Computed values

Crystal & Space group & Method & Result \\
\hline
SbNbO$_{4}$ & Pnna, orthorhombic & SevenNet-0 (machine-learned potential) & unit cell volume 346.6 Å³; number of formula units Z 4 \\
Pt$_{6}$Cu$_{2}$Al & P4$_{2}$/mnm, tetragonal & r2SCAN & volume of the conventional unit cell 255.4 Å³; number of formula units Z 2 \\
SnMoS$_{4}$ & Cm, monoclinic & PBE+D3(BJ) & unit cell volume (12 atoms) 235.5 Å³ \\
Fr$_{2}$TlInCl$_{6}$ & Fm$\bar{3}$m, cubic & r2SCAN+rVV10 & unit-cell volume 1337 Å³; number of atoms in the cell 40; volume per atom 33.42 Å³ \\
Eu$_{2}$PdTl & P4/mmm, tetragonal & r2SCAN & unit cell volume 108.0 Å³; number of atoms in the cell 4 \\
ZrIrCu & Cmcm, orthorhombic & OFR2 & volume of the unit cell 193.7 Å³; number of atoms in the cell 12; volume per atom 16.14 Å³ \\
HfAg & P4/nmm, tetragonal & rev-vdW-DF2 & unit cell volume 77.64 Å³; number of formula units Z 2 \\
ZrTi4VN6 & R3 & HSE06 & unit cell volume (hexagonal axes) 345.6 Å³; number of atoms in the cell 36 \\
HfNi$_{2}$Si$_{2}$ & I4/mmm, tetragonal & TM & volume of the unit cell (Z = 2) 131.8 Å³ \\
Pd2MnSn & Fm-3m & AM05 & cell volume V 251.7 Å³; number of formula units Z 4 \\
MgZnO$_{2}$ & P4/mmm, tetragonal & revPBE & cell volume V 40.47 Å³; number of atoms in the cell 4 \\
Ru5Pd2Si2Ge2 & P3m1 & PBEsol & unit cell volume 156.7 Å³; number of atoms in the cell 11 \\
AlNbO$_{4}$ & P$\bar{4}$m2, tetragonal & PBEsol & cell volume V 58.42 Å³; number of formula units Z 1 \\
In4AlSbPAs5 & Cm & PBEsol+D3(BJ) & cell volume (Z = 2) 642.0 Å³ \\
TiO$_{2}$-II & Pbcn, orthorhombic & HSE06 & volume of the conventional unit cell 121.3 Å³; number of atoms in the cell 12; volume per atom 10.11 Å³ \\
CaZnFe$_{4}$O$_{8}$ & R3m, rhombohedral & rigid-ion Morse (force field) & cell volume (hexagonal axes, Z = 3) 457.8 Å³ \\